Computed values

r²SCAN gives AgTlSe (space group #194) a cell volume V of 158.8 Å³ and a number of atoms in the cell of 6.
PBEsol predicts that Hf₉Mg₂CaO₃ (space group #164) has a cell volume V of 266.0 Å³ and a number of atoms in the cell of 15.
HSE06 gives AlCu₂La (space group #194) a cell volume V of 161.3 Å³ and a number of formula units Z of 2.
MACE-MPA-0 (machine-learned potential) predicts that NiCoPd₂Ge₂ (space group #187) has a cell volume V of 80.49 Å³ and a number of formula units Z of 1.
r²SCAN predicts that HgCu₂SiSeS₃ (space group #8) has a cell volume V of 319.2 Å³ and a number of formula units Z of 2.
r²SCAN predicts that BeMnF4 (space group I41/a) has a cell volume V (24 atoms) of 234.2 Å³ and a volume per atom of 9.760 Å³.
r²SCAN gives Mg2NbRh3 (space group P-3m1) a cell volume V of 90.42 Å³ and a number of atoms in the cell of 6.
LDA gives ZrNi2Si2 (space group I4/mmm) a cell volume V of 131.0 Å³, a number of atoms in the cell of 10 and a volume per atom of 13.10 Å³.
MACE-MPA-0 (machine-learned potential) gives LiCu (space group P4/mmm) a cell volume V (2 atoms) of 26.06 Å³ and a volume per atom of 13.03 Å³.
PBE predicts that Mn₂K₃Cl₇ (space group #139) has a cell volume V (24 atoms) of 656.9 Å³.
r²SCAN predicts that Cu₂Ni (space group #189) has a cell volume V (9 atoms) of 100.4 Å³ and a volume per atom of 11.15 Å³.
TM predicts that AuTaTiC (space group #160) has a cell volume V (hexagonal axes) of 169.8 Å³ and a number of atoms in the cell of 12.